First-principles data

Task: estimate the BLYP result for tetragonal Ca2Ag (I4/mmm).
Answer: conventional cell volume 185.6 Å³, number of atoms in the cell 6 and volume per atom 30.94 Å³